Simulation summary

r²SCAN gives PdHf2O6 (Pca21) a crystal density of 9.26 g/cm³, a formation energy with respect to competing phases of 48 meV per atom and an atomisation energy per atom of 6.40 eV/atom.